Formula	Symmetry	Functional	Remark	Result
Cl<sub>6</sub>CrCsIn<sub>2</sub>	Pmn2<sub>1</sub>, orthorhombic	r2SCAN+U+rVV10	-	unit cell volume 570.0 Å³; number of atoms in the cell 20
Al<sub>4</sub>CoGe<sub>2</sub>Sc<sub>2</sub>	I4/mmm, tetragonal	r2SCAN	-	unit cell volume (Z = 2) 302.4 Å³; volume per atom 16.80 Å³
Nb<sub>4</sub>Ni<sub>5</sub>RuTi<sub>2</sub>	I4mm, tetragonal	PBEsol	-	unit cell volume (24 atoms) 331.0 Å³
MnTe	Fm-3m, cubic	revTPSS	not the ground state	unit cell volume (8 atoms) 187.9 Å³; volume per atom 23.49 Å³
CaF<sub>5</sub>Mo	C2/c, monoclinic	PBE	-	unit cell volume (Z = 4) 455.0 Å³
Rb2CuVS4	Fddd	r2SCAN+rVV10	-	unit cell volume (64 atoms) 1653 Å³
PbSc2HfO6	R3	r2SCAN+rVV10	-	unit cell volume (hexagonal axes) 386.9 Å³; number of formula units Z 3
P<sub>2</sub>V	C2/m, monoclinic	PET-OMAD-S (machine-learned potential)	-	unit cell volume 159.0 Å³; number of atoms in the cell 12
Au<sub>6</sub>Ca<sub>3</sub>CuGe<sub>4</sub>	Imm2, orthorhombic	r2SCAN	-	unit cell volume 545.7 Å³; number of formula units Z 2
HfS<sub>6</sub>SnZr	P3m1, trigonal	PBE+D3(BJ)	-	unit cell volume 197.2 Å³; number of formula units Z 1
HfN<sub>5</sub>Nb<sub>2</sub>Zr<sub>2</sub>	R3m, rhombohedral	r2SCAN	-	unit cell volume (hexagonal axes, Z = 3) 342.5 Å³
Sc2SnSe4	Fd-3m	r2SCAN+rVV10	-	unit cell volume 1523 Å³; number of atoms in the cell 56
Ag<sub>3</sub>Ni	Pm-3m, cubic	PBEsol	-	unit cell volume 60.20 Å³; number of atoms in the cell 4; volume per atom 15.05 Å³
BiTe<sub>3</sub>Tl<sub>3</sub>	R3c, rhombohedral	r2SCAN+rVV10	-	unit cell volume (hexagonal axes) 1423 Å³; number of atoms in the cell 42
Pd<sub>2</sub>Pt	P-3m1, trigonal	optB86b-vdW	-	unit cell volume 45.09 Å³; number of atoms in the cell 3; volume per atom 15.03 Å³
In<sub>2</sub>S<sub>3</sub>	Cm, monoclinic	PET-OMAD-S+D3(BJ) (machine-learned potential)	-	unit cell volume (10 atoms) 210.3 Å³
B<sub>2</sub>O<sub>6</sub>Pb<sub>3</sub>	C2/m, monoclinic	optB86b-vdW	-	unit cell volume 332.2 Å³; number of formula units Z 2
TiTaNb2Ru4	Amm2	PBEsol	-	unit cell volume 242.2 Å³; number of formula units Z 2
In<sub>3</sub>Se	R-3m, rhombohedral	r2SCAN	-	unit cell volume (hexagonal axes) 321.2 Å³; number of formula units Z 3
Ir<sub>2</sub>O<sub>9</sub>Sr<sub>3</sub>	R-3c, rhombohedral	HSE06	-	unit cell volume (hexagonal axes, 84 atoms) 1105 Å³
HfO<sub>8</sub>Sn<sub>3</sub>	Amm2, orthorhombic	PBEsol	-	unit cell volume (24 atoms) 271.3 Å³
AgAl<sub>3</sub>In<sub>2</sub>Se<sub>8</sub>	P-4, tetragonal	HSE06	-	unit cell volume 376.5 Å³; number of formula units Z 1
Si<sub>2</sub>TiV<sub>2</sub>Zr	P4mm, tetragonal	revTPSS	-	unit cell volume (6 atoms) 90.92 Å³
V7Cr	I4/mmm	r2SCAN+rVV10	-	unit cell volume (16 atoms) 206.1 Å³